DFT results

Compound & Symmetry & Functional & Result \\
\hline
CuCl2 & P-1 & r²SCAN+rVV10 & volume of the unit cell (12 atoms) 245.3 Å³; volume per atom 20.44 Å³ \\
In$_3$AlSb$_4$ & #160 & WC & cell volume (hexagonal axes) 809.5 Å³; number of atoms in the cell 24; volume per atom 33.73 Å³ \\
Ru$_3$CuAl$_8$ & #71 & DFT-r2SCAN & cell volume (24 atoms) 331.4 Å³; volume per atom 13.81 Å³ \\
Ba$_2$UTiS$_6$ & #12 & r²SCAN+rVV10 & cell volume V 494.6 Å³; number of formula units Z 2 \\